Calculated properties

According to GGA-PBEsol, Al6 Ba1 Mn1 (P4/mmm) has a volume of the unit cell (Z = 1) of 161.7 Å³. At the GGA-PBEsol level, TiCuAg (P6/mmm) shows a conventional cell volume (Z = 4) of 176.6 Å³. According to PBEsol+D3(BJ), Br2 Sr2 Te1 (C2/m) has a unit-cell volume of 340.9 Å³ and a number of formula units Z of 2. At the MACE-MPA-0 (machine-learned potential) level, CrNb4 (C2/m) shows a unit cell volume of 168.8 Å³, a number of formula units Z of 2 and a volume per atom of 16.88 Å³. At the GGA-PBEsol level, Ni1 Sn2 Zn1 (P-3m1) shows a cell volume V (Z = 1) of 74.75 Å³. According to GGA-PBE, Ca2BiTaO6 (P4/mmm) has a unit cell volume (10 atoms) of 152.4 Å³. According to r²SCAN+rVV10, K2SiTe3 (Cmc21) has a unit cell volume (Z = 4) of 1013 Å³. At the r²SCAN+U+rVV10 level, As2 Mn1 Ni4 O28 Re4 Te1 (P312) shows a conventional cell volume (Z = 1) of 488.8 Å³ and a volume per atom of 12.22 Å³. According to r²SCAN+SOC, Cs1 Na2 S1 Sb1 Se3 (Cm) has a conventional cell volume of 525.9 Å³ and a number of atoms in the cell of 16. According to r²SCAN+U, Al1 Ca3 Fe1 O12 Si3 (Ia-3) has a conventional cell volume of 1710 Å³ and a number of atoms in the cell of 160. At the PET-OMAD-S (machine-learned potential) level, Be1 Cu4 S4 Te1 (R3m) shows a unit cell volume (hexagonal axes) of 524.9 Å³ and a number of atoms in the cell of 30. At the r²SCAN level, Cd1 Co2 Sc1 (C2/m) shows a volume of the conventional unit cell of 121.5 Å³, a number of formula units Z of 2 and a volume per atom of 15.18 Å³. According to GGA-PBEsol, CrB-type HfNi has a volume of the conventional unit cell (8 atoms) of 125.2 Å³. At the GGA-PBEsol level, Au1 H1 (P63mc) shows a cell volume V (4 atoms) of 46.00 Å³. At the r²SCAN+rVV10 level, Ir1 O2 (P42/mnm) shows a unit cell volume of 63.20 Å³ and a number of atoms in the cell of 6. According to r²SCAN, F7 H7 N2 Nd4 Sr4 (F-43m) has a cell volume of 1476 Å³, a number of formula units Z of 4 and a volume per atom of 15.38 Å³. At the MACE-MPA-0 (machine-learned potential) level, Fe1 Mn1 O6 Sr2 (P4/mmm) shows a volume of the conventional unit cell of 119.4 Å³ and a number of atoms in the cell of 10. According to HSE06, Ag1 Au6 Cd1 Mn1 (Cm) has a unit cell volume of 318.1 Å³ and a number of atoms in the cell of 18. According to r²SCAN+D3(BJ)-ATM, Al2 As1 In2 Sb3 (Pmm2) has a unit cell volume of 240.3 Å³ and a number of formula units Z of 1. According to MACE-MPA-0 (machine-learned potential), TiO2 (P63/mmc) has a unit cell volume of 298.7 Å³, a number of formula units Z of 4 and a volume per atom of 24.89 Å³. At the r²SCAN+U level, Co2 Fe6 O20 P3 V1 (Pm) shows a volume of the unit cell (Z = 1) of 363.5 Å³. According to r²SCAN, Al1 N6 Ta3 (C2/m) has a cell volume V of 1463 Å³ and a number of formula units Z of 12. According to B3LYP, alpha-Ti (P63/mmc) has a conventional cell volume (2 atoms) of 34.82 Å³. According to PET-OMat-S (machine-learned potential), rock-salt HfN (Fm-3m) has a volume of the unit cell (8 atoms) of 93.20 Å³. According to GGA-PBEsol, SrBi2ZrO6 (R3) has a unit cell volume (hexagonal axes) of 466.2 Å³ and a number of formula units Z of 3. According to r²SCAN, Ge2 Si1 Sn1 (I-42d) has a unit cell volume of 394.2 Å³ and a number of formula units Z of 4. According to GGA-PBE, CuS2 (Pnnm) has a volume of the unit cell of 101.0 Å³ and a number of formula units Z of 2. According to PET-MAD-S 1.6 (machine-learned potential), Ag1 O3 V1 (R-3) has a unit-cell volume (hexagonal axes, Z = 6) of 357.3 Å³. At the HSE06 level, Al1 Pd6 Ta1 (P4/mmm) shows a unit cell volume (Z = 1) of 118.4 Å³. At the PET-OMAD-S (machine-learned potential) level, Ge1 S3 Sc2 Se1 (Imm2) shows a unit cell volume (Z = 2) of 288.6 Å³. At the r²SCAN level, LaAg2In (Fm-3m) shows a unit cell volume of 373.8 Å³, a number of atoms in the cell of 16 and a volume per atom of 23.36 Å³. At the r²SCAN level, Ba2 Ni1 (P42/mnm) shows a unit cell volume of 249.0 Å³ and a number of atoms in the cell of 6.